1. Fe2Pd3Au (space group P4/mmm), (100) slab, top layer Fe2Au, then 3 Pd and, on the other side, top layer 3 Pd, then Fe2Au: r2SCAN mean surface energy 1.68 J/m², mean tensile surface stress averaged over directions 1.2 N/m
2. Mg2VN3 (space group Cmc2_1), at 600 K: r2SCAN frequency below which heat is carried (50%) 115 cm-1, frequency below which heat is carried (90%) 285 cm-1
3. CaTeO3 (calcium tellurite) (space group Pca2_1): HSE06 calculated band gap 4.80 eV
4. HfPt3B (space group Pm-3m): mBEEF energy of formation -0.48 eV/atom
5. NaCl-type terbium arsenide, electrons as charge carriers: r2SCAN with spin–orbit coupling (remark: The undoped crystal's own electrons and holes change the coefficient by 10 μV/K or more up to 10²⁰ per cm³ at 300 K, up to 10²¹ at 600 K and up to 10²¹ at 900 K, and the second set's often at heavier doping and lower temperature too. Those values hang on the overlap, and on giving electrons and holes the same relaxation time. r2SCAN can close a real gap. In the DFT code and without spin-orbit coupling, HSE06 gives these bands no gap) Seebeck coefficient at 600 K (doping 1e+18 per cm³) -14 μV/K, Seebeck coefficient at 600 K (doping 1e+19 per cm³) -14 μV/K, Seebeck coefficient at 600 K (doping 1e+20 per cm³) -16 μV/K, Seebeck coefficient at 600 K (doping 1e+21 per cm³) -25 μV/K
6. GdTa7O19 (space group P-6c2): r2SCAN field gradient Vzz (Gd) 0.70 ×10²¹ V/m², field gradient's asymmetry (Gd) 0.00, quadrupole coupling size (Gd) 21.5 MHz, highest NQR line (Gd) 10.7 MHz
7. MgPd14Zn (space group P4/mmm): r2SCAN volume 14.8 Å³/atom
8. amorphous Te56Sb44: r2SCAN+rVV10 (remark: a learned potential made the glass; this method failed its lab check; its conductivities tend to be low) Allen-Feldman thermal conductivity at 300 K 0.165 W/(m K), thermal diffusivity at 300 K 0.143 mm²/s